DFT results

- Cd3CaO4 (Pm-3m): r2SCAN+rVV10 compression modulus 144 GPa
- ordered Y2Se2.5S0.5 (P-1): PBEsol compression modulus 48 GPa
- dimagnesium carbide (Fm-3m): r2SCAN compression modulus 98 GPa [observed: bulk modulus = 87 GPa (cubic)]
- SrRhAs (P213): MACE-MPA-0 (machine-learned potential) compression modulus 74 GPa
- Ba2AuGa3Sn4 (P-4m2): r2SCAN compression modulus 50 GPa
- Rh2Mg2Y (P4/mbm): r2SCAN compression modulus 97 GPa
- In2ZnRh4Y (P4/mmm): r2SCAN compression modulus 158 GPa
- Ta6GeSb (Pm-3): r2SCAN compression modulus 201 GPa
- Ti8C3N4 (R-3m): r2SCAN compression modulus 255 GPa
- SnPd2Ca8 (C2/m): r2SCAN compression modulus 31 GPa
- Bi2SnCd (I-42d): r2SCAN+rVV10 compression modulus 36 GPa
- ZnSbF5 (C2/c): r2SCAN compression modulus 42 GPa
- rhodium vanadate (Cc): r2SCAN+U compression modulus 155 GPa
- ZnIn2Zr3 (P4/mmm): PBEsol compression modulus 106 GPa
- Co4Bi2O9 (Pbam): r2SCAN+U compression modulus 109 GPa
- NdHg2 (P6/mmm): r2SCAN compression modulus 66 GPa
- NiEr6I10 (P-1): r2SCAN+rVV10 compression modulus 24 GPa
- ordered Hg0.5Cd0.5Se (P3m1): r2SCAN+rVV10 compression modulus 53 GPa
- FeMn3Sc2 (Cmcm): r2SCAN compression modulus 76 GPa
- IrRhTa (P63/mmc): r2SCAN compression modulus 297 GPa
- Ti6CSb (R-3): r2SCAN compression modulus 133 GPa
- Cd4ZnSeTe4 (Imm2): PET-OMat-S (machine-learned potential) compression modulus 37 GPa
- TaNb6Au (Pm-3): MACE-MPA-0 (machine-learned potential) compression modulus 168 GPa
- Al2Mg3S6 (R3): r2SCAN+rVV10 compression modulus 44 GPa
- Sc4Zr3O12 (P-1): r2SCAN compression modulus 193 GPa
- PdFeP6 (C2/m): r2SCAN compression modulus 147 GPa
- FeSrGe3 (I4mm): r2SCAN compression modulus 69 GPa
- MnGeO4 (I41md): r2SCAN+U compression modulus 250 GPa
- Zr2Hf2CN3 (P3m1): SevenNet-l3i5 (machine-learned potential) compression modulus 248 GPa
- IrNi3La2 (R-3m): r2SCAN compression modulus 129 GPa
- ZnFeLa2C (P4/mmm): HSE06 compression modulus 92 GPa
- In3W2Sc4C3 (C2/c): r2SCAN compression modulus 126 GPa